Simulation summary

Task: estimate the r²SCAN result for trigonal CaMg<sub>2</sub>As<sub>2</sub>O<sub>8</sub> (P-3).
Answer: minimum optical phonon frequency ω<sub>min</sub> at the Γ point (imaginary modes negative) 75.46 1/cm, average high-frequency dielectric constant 2.586, orientationally averaged refractive index in the long-wavelength limit 1.608 and birefringence n<sub>∥</sub> − n<sub>⊥</sub> relative to the optic axis -0.003